First-principles data

C2 Ga1 Hf4 (space group Cmcm) was studied in r²SCAN, where its unscreened plasma frequency equals 3.69 eV, its rms band velocity at the Fermi level equals 4.44 ×10⁵ m/s, its product of electrical resistivity ρ and carrier mean free path λ equals 16.9 ×10⁻¹⁶ Ω m², its min. plasma freq. equals 2.69 eV, its largest intraband plasma frequency equals 4.77 eV and its ρ_0λ along the best axis equals 10.7 ×10⁻¹⁶ Ω m².

Au2 Cu1 Ti1 (space group Pmmn) was studied in r²SCAN, where its electric field gradient V_zz at Ti equals 1.05 ×10²¹ V/m², its Ti-site field-gradient asymmetry parameter equals 0.06, its absolute value of eQV_zz/h at the titanium nucleus equals 6.27 MHz, its highest NQR transition frequency for Ti equals 1.34 MHz, its electric field gradient V_zz at Cu equals -1.08 ×10²¹ V/m² and its Cu-site field-gradient asymmetry parameter equals 0.58.

Within r²SCAN, Hf3 S8 Sr2 (space group C2/m) is found to have a calculated minimum vertical band gap of 2.145 eV.

The point defect Va(O) in double perovskite Ca2ScSbO6 (4e Wyckoff site, (x, y, z) = (0.36, 0.21, 0.05)) was studied in r²SCAN with HSE06 band edges (remark: further charges may be stable), where its double donor level (2+/+) above E_v equals 2.80 eV, its double donor level (2+/+) below E_c equals 2.99 eV, its donor level (+/0) above E_v equals 2.85 eV and its donor level (+/0) below E_c equals 2.93 eV.

Ge1 In2 N4 Zn1 (space group I-42m) was studied in r²SCAN, where its n_o equals 2.651 and its refractive index for light polarized along the c axis equals 2.645.

Within r²SCAN with HSE06 band edges, the point defect Si(Al) in titanite-type CaAlTaO5 (remark: further charges may be stable) is found to have a number of unpaired spins in charge state +1 of 0.00 and a number of unpaired spins in charge state 0 of 1.

Within PBEsol, Ba1 H1 Mg1 P1 (space group P63mc) (biaxially strained by -1% in the (0001) plane) is found to have a static relative permittivity of 12.9.

Au1 Cu3 La2 (space group Fmmm) was studied in r²SCAN, where its second-order elastic constant C11 equals 85.5 GPa, its second-order elastic constant C12 equals 56.1 GPa, its second-order elastic constant C13 equals 55.1 GPa, its second-order elastic constant C22 equals 118 GPa, its second-order elastic constant C23 equals 87.9 GPa and its second-order elastic constant C33 equals 118 GPa.

Within LDA, Al1 Ga1 Ge2 S6 (space group P312) (remark: doubtful: it includes the strain energy of another functional's geometry) is found to have a ΔE_f of -0.63 eV/atom.

The point defect Zr(Tm) in O2 Rb1 Tm1 (space group R-3m) (under the most favorable growth conditions for the defect) was studied in r²SCAN with HSE06 band edges (remark: further charges may be stable), where its defect formation energy at the valence band maximum (q = +1) equals -3.35 eV and its defect formation energy at the valence band maximum (q = 0) equals 1.17 eV.

Within HSE06, N4 Pu1 Sr2 Zr1 (space group P2/m) is found to have a calculated band gap of 0.62 eV.

S (space group Pbcn) was studied in r²SCAN+D4, where its D_calc equals 2.05 g/cm³ and its energy above the convex hull of competing phases equals 17 meV per atom. In the lab, it shows a density of 2.016 g/cm³ (S20).